{"compound": "akimotoite (magnesium metasilicate)", "system": "Vac_{Si}, in the growth that favours it most", "method": "r2SCAN with HSE06 band edges", "remark": "further charges may be stable", "E_form at the VBM (q = 0) [eV]": 7.27, "E_form at the VBM (q = -3) [eV]": 15.56, "E_form at the VBM (q = -4) [eV]": 20.64}
{"compound": "R-diniobium pentoxide", "system": "Vac_{O}, site 4i at 0.15 0 0.51, in the growth that favours it most", "method": "r2SCAN with HSE06 band edges", "remark": "further charges may be stable", "E_form at the VBM (q = +2) [eV]": -5.03, "E_form at the VBM (q = +1) [eV]": -1.70}